Simulation summary

1. V₂MoGe₂ (P4/mbm, #127): PBEsol+DMFT electronic specific heat coefficient 13.365 mJ/(mol K²)
2. CsEuMgSe₃ (Cmcm, #63): r²SCAN+rVV10 E above hull 54 meV per atom, cohesive energy 3.85 eV atom⁻¹, total DOS at the Fermi energy 0.41 per eV per atom, γ_bare 5.76 mJ/(mol K²), density 4.69 g cm⁻³
3. SrMg₂Zr₃N₆ (C2/m, #12): r2SCAN mean linear thermal expansivity at 300 K 11.87 ppm/K, Grüneisen coefficient at a temperature of 300 K 2.376, Cp at 300 K 246.0 J/(mol K), absolute entropy at 298.15 K 244.1 J/(mol K)
4. Y₂CoC₄ (Ibam, #72): r2SCAN E above hull 30 meV per atom, cohesive energy 6.57 eV atom⁻¹, total DOS at the Fermi energy 0.21 per eV per atom, γ_bare 3.43 mJ/(mol K²), density 5.24 g cm⁻³